First-principles data

orthorhombic perovskite samarium scandate / r²SCAN+D4 / unit cell volume (20 atoms): 251.8 Å³
rhombohedral GaLuF6 (R-3, #148) / DFT (PBEsol) / unit cell volume (hexagonal axes): 361.9 Å³ / number of atoms in the cell: 24
Al6P5Sb (C2) / DFT (r2SCAN) / unit cell volume: 523.8 Å³ / number of atoms in the cell: 24
A15 GaNb3 / DFT (PBEsol) / unit cell volume: 134.0 Å³ / number of formula units Z: 2
orthorhombic ordered Mg0.5Cd0.5Te (Fdd2, #43) / hybrid DFT (HSE06) / unit cell volume: 1103 Å³ / number of atoms in the cell: 32
trigonal AlYBN3 (P3m1, #156) / DFT (PBE) / unit cell volume: 137.4 Å³ / number of atoms in the cell: 12
CaInFeF6 (P3m1) / r²SCAN+rVV10 / unit cell volume (9 atoms): 119.0 Å³ / volume per atom: 13.22 Å³
monoclinic Cr2MoK3H12 (C2/m, #12) / DFT (r2SCAN) / unit cell volume (36 atoms): 439.6 Å³
orthorhombic ZnCa3O4 (Imm2, #44) / SCAN / unit cell volume (16 atoms): 241.7 Å³ / volume per atom: 15.11 Å³
orthorhombic ordered Ga0.5Al0.5Te (Pnma, #62) / r²SCAN+rVV10 / unit cell volume (16 atoms): 471.2 Å³
CaNb2O6 (Pbcn) / PET-MAD (a learned potential that was trained on r²SCAN), at its own relaxed structure and not DFT's / unit cell volume (36 atoms): 451.1 Å³ / volume per atom: 12.53 Å³
HoH2 (Fm-3m) / DFT (r2SCAN) / unit cell volume: 135.7 Å³ / number of formula units Z: 4 / volume per atom: 11.31 Å³
tetragonal ZrTiSb (I4/mmm, #139) / PET-OMat-S (machine-learned potential) / unit cell volume (Z = 4): 255.3 Å³
Sc2TiZn (P4/mmm) / DFT (r2SCAN) / unit cell volume (4 atoms): 78.57 Å³
monoclinic AlRbBr4 (P21/c, #14) / PET-OMat-S (machine-learned potential) / unit cell volume: 394.0 Å³ / number of atoms in the cell: 12 / volume per atom: 32.83 Å³
orthorhombic PtPd2Y3Li3Si3 (Imm2, #44) / DFT (r2SCAN) / unit cell volume (Z = 2): 399.1 Å³